Within PBEsol on HSE06 bands with spin–orbit coupling, ScAlN2 (No. 59) (-1.5% uniaxial strain parallel to [100]) is found to have a directionally averaged electron mobility at room temperature of 150.7 cm²/(V s), an electron mobility μe in the loading direction at room temperature of 150.2 cm²/(V s), an average electron mobility perpendicular to the stress at room temperature of 151.0 cm²/(V s), a hole mobility at room temperature averaged over x, y and z of 118.5 cm²/(V s), a longitudinal hole mobility μh (along the stress, T = 300 K) of 84.57 cm²/(V s) and a mean hole mobility transverse to the applied stress at room temperature of 135.4 cm²/(V s).
Within PBEsol on HSE06 bands with spin–orbit coupling, GaBP2 (No. 115) (+1.6% uniaxial strain parallel to [100]) is found to have a directionally averaged electron mobility at room temperature of 1094 cm²/(V s) and an average electron mobility perpendicular to the stress at room temperature of 1231 cm²/(V s).
AlBN2 (No. 26) ((001)-plane biaxial strain: +0.5%) was studied in PBEsol on HSE06 bands with spin–orbit coupling, where its directionally averaged electron mobility at room temperature equals 93.25 cm²/(V s), its average in-plane electron mobility at room temperature (strain plane) equals 123.9 cm²/(V s), its 300 K electron mobility, perpendicular to the plane of strain equals 31.90 cm²/(V s), its hole mobility at room temperature averaged over x, y and z equals 51.34 cm²/(V s), its average hole mobility in the strained plane at room temperature equals 65.84 cm²/(V s) and its mobility of holes along the normal to the strained plane at room temperature equals 22.35 cm²/(V s).
Within PBEsol on HSE06 bands with spin–orbit coupling, α-Zr2N2S (-2.4% uniaxial strain parallel to [0001]) is found to have a directionally averaged electron mobility at room temperature of 205.8 cm²/(V s), an electron mobility μe in the loading direction at room temperature of 129.1 cm²/(V s), an average electron mobility perpendicular to the stress at room temperature of 244.1 cm²/(V s), a hole mobility at room temperature averaged over x, y and z of 210.8 cm²/(V s), a longitudinal hole mobility μh (along the stress, T = 300 K) of 236.4 cm²/(V s) and a mean hole mobility transverse to the applied stress at room temperature of 198.0 cm²/(V s).
Within PBEsol on HSE06 bands with spin–orbit coupling, zinc-blende MgSe (F-43m) is found to have a directionally averaged electron mobility at room temperature of 313.4 cm²/(V s).